Computed values

When a-Si26.8Al6.6Ca5.4O45.9N15.3 is calculated with r²SCAN+rVV10 (remark: a learned potential made the glass), the density is 2.70 g/cm³.

We ran r²SCAN+U on Ni2FeAlV2O8 [C2/m] and found that its bulk modulus is 203 GPa.

We ran r2SCAN meta-GGA on V2CrB2 [P4/mbm] and found that its Curie temperature is 309 K and its magnon bandwidth is 386 meV.

When Au2ZnSb [C2/m, #12] is calculated with r2SCAN meta-GGA, the mean Bader basin volume (Au) is 21.9 Å³, the mean Bader basin volume (Zn) is 12.5 Å³ and the mean Bader basin volume (Sb) is 22.6 Å³.

We ran r2SCAN meta-GGA on Sc2Nb4Sn3C3 [C2/c, #15] and found that its field gradient Vzz (Sc) is -0.92 ×10²¹ V/m², its field gradient's asymmetry (Sc) is 0.97, its quadrupole coupling size (Sc) is 4.88 MHz and its highest NQR line (Sc) is 0.939 MHz.

We ran r²SCAN with HSE06 band edges on a substitutional Eu impurity at the Sc site in scandium orthoaluminate perovskite and found that its emission width at 300 K (hole capture at charge -1) is 0.59 eV.

When RbAsTe2 [R3m, #160] is calculated with PET-OMAD-S (machine-learned potential), the shear modulus (Hill average) is 14.53 GPa, the Young's modulus (Hill average) is 37.33 GPa, the elastic constant C11 is 43.93 GPa, the elastic constant C12 is 19.37 GPa, the elastic constant C13 is 20.22 GPa and the elastic constant C33 is 53.62 GPa.

We ran r2SCAN meta-GGA on Ga3O2N [Cmce] and found that its magnetic moment is 0.00 μB/atom.